First-principles data

formula, symmetry, system, theory, result
Ta-Ni-Pt compound Ta2NiPt9, #123, -, r²SCAN, log-log slope of magnetic moment versus volume 1.59; bulk modulus (K) 258 GPa
NiCu2ZnGa, I4mm, -, r²SCAN, volume 12.1 Å^3/atom
lithium rhodium sulfide (LiRhS2), #164, calculated at 300 K, r²SCAN, "median velocity of phonons carrying heat along the worst-conducting direction 1.5 km/s; median τph (heat carriers, lowest-κ direction) 7.3 ps"
Sc2Te3 (scandium sesquitelluride), #163, -, r2SCAN shifted to the HSE06 gap + SOC, "calculated optical absorption onset relative to Eg 0.21 eV; E_onset (direct absorption, α = 10/μm) 1.65 eV; 589 nm absorption coefficient due to k-conserving transitions 25 per μm; η_max of an ideal 0.5 μm thick solar cell (direct transitions only) 15.6 %"
hafnium vanadium selenide (Hf2VSe6), #12, -, r2SCAN+rVV10, bandgap calculated with spin–orbit coupling (SOC) 0.00 eV
AsTeSe3, P21/m, -, r2SCAN+rVV10, interband part of Im ε(ω) at a photon energy of 3 eV 21; interband part of Im ε(ω) at a photon energy of 5 eV 4.5
manganese tantalum oxide (MnTaO4), #13, -, r2SCAN+U, largest magnetic moment from the spin density integrated over an atomic sphere 3.32 μ_B
AlIn5As2Sb4, #156, under biaxial strain of -1% in the (0001) plane, r²SCAN, E(ε) − E(0) 2.040 meV atom⁻¹; half-trace of the in-plane stress tensor (compression negative) -1.040 GPa
copper gallium oxide (Cu2GaO4), #74, -, r2SCAN+U, volume 10.1 Å^3/atom
Mg-Pd-Cu-Ga compound Mg2PdCuGa4, #38, -, r²SCAN, elastic stiffness C11 124 GPa; elastic stiffness C12 78.5 GPa; elastic stiffness C13 64.0 GPa; elastic stiffness C22 147 GPa; elastic stiffness C23 52.6 GPa; elastic stiffness C33 155 GPa
Zn4FeSe5, R3m, -, r²SCAN, energy offset ΔE to the next same-spin valence band 0.08 eV
Mn3O2F4, Pmn21, -, r2SCAN+U, μ_O -0.08 μ_B